HSE gives ZrMo2N [P4/nmm] a unit cell volume (8 atoms) of 110.3 Å³ and a volume per atom of 13.79 Å³.